DFT (r2SCAN) predicts that Rb2Li2SiO4 (P-1) has a unit cell volume (18 atoms) of 255.4 Å³.
EAM (force field) gives CoPdPtNi (Pm) a unit-cell volume of 102.9 Å³ and a number of formula units Z of 2.
BEEF-vdW gives Ti3Mo2Si3C8 (P3m1) a volume of the unit cell (Z = 1) of 194.3 Å³.
MACE-MPA-0 (machine-learned potential) gives Zr2TiSe6 (P-3m1) a unit cell volume (Z = 1) of 193.8 Å³.
r2SCAN+rVV10 gives Ni4Ga3Sb (R3) a cell volume (hexagonal axes, Z = 3) of 315.8 Å³.
SOGGA gives CaCuBi (P63/mmc) a unit cell volume (6 atoms) of 142.2 Å³ and a volume per atom of 23.70 Å³.
DFT (PBEsol) gives UIrGa5 (P4/mmm) a unit cell volume of 122.9 Å³ and a number of formula units Z of 1.
DFT (r2SCAN) predicts that FeCo7 (Fm-3m) has a volume of the unit cell of 350.7 Å³ and a number of formula units Z of 4.